{"formula": "triclinic V2Te3 (vanadium telluride)", "sg": "#2", "xc": "HSE06", "calculated energy band gap [eV]": 0.00}
{"formula": "orthorhombic Ti2Cu intermetallic", "sg": "#63", "xc": "r2SCAN", "DOS(EF) [per eV per atom]": 0.97}